We ran r2SCAN+rVV10 on Cs2MnI4 (space group P2_1/m, no. 11) and found that its total magnetic moment is 0.00 μB/formula unit.
When Sr6Bi2AsS (space group P2_1/c, no. 14) is calculated with r2SCAN+rVV10, the total magnetic moment is 0.98 μB/formula unit.
We ran PBEsol+SOC on HfFeMg4 (space group F-43m, no. 216) (remark: not the ground state) and found that its total magnetic moment is 0.81 μB/formula unit.
We ran DFT (r2SCAN) on LuNi4Si (space group Cmmm, no. 65) and found that its total magnetic moment is 0.00 μB/formula unit.
When MnCo2Al2B (space group P63/mmc) is calculated with DFT (r2SCAN), the total magnetic moment is 4.61 μB/formula unit.
When CdI2-type MnI2 is calculated with DFT (LDA) (remark: not the ground state), the total magnetic moment is 5.00 μB/formula unit.
When Co3Mn4O14 (space group P4_2/mnm, no. 136) is calculated with r2SCAN+U+rVV10, the total magnetic moment is 1.00 μB/formula unit.
When Li14Mn2O9 (space group P-3) is calculated with PBE+U (remark: another spin order may be lower), the total magnetic moment is 10.0 μB/formula unit.
When Ti2Fe3Co3 (space group P-6m2, no. 187) is calculated with DFT (r2SCAN), the total magnetic moment is 9.63 μB/formula unit.
We ran DFT (r2SCAN) on monoclinic double perovskite Sr2MnTeO6 and found that its total magnetic moment is 0.00 μB/formula unit.
When Sc2Rh5CuB2 (space group P4/mbm, no. 127) is calculated with DFT (r2SCAN), the total magnetic moment is 0.00 μB/formula unit.
When Ba3FeTa2O9 (space group P-3m1, no. 164) is calculated with DFT-PBEsol (remark: other calculations of this phase find no net moment), the total magnetic moment is 4.00 μB/formula unit.
When K2BiNi3O8 (space group P2_1/c, no. 14) is calculated with r2SCAN+U (remark: the magnetic order is undecided), the total magnetic moment is 3.00 μB/formula unit.
We ran DFT (r2SCAN) on Ra2Am(BO3)2 (space group C2/m, no. 12) and found that its total magnetic moment is 7.00 μB/formula unit.
When Mg4Ta3W2Au5 (space group P4/mmm) is calculated with DFT (r2SCAN), the total magnetic moment is 0.00 μB/formula unit.
We ran DFT (r2SCAN) on Ni5RhIn3Sn3 (space group Pmm2) and found that its total magnetic moment is 0.00 μB/formula unit.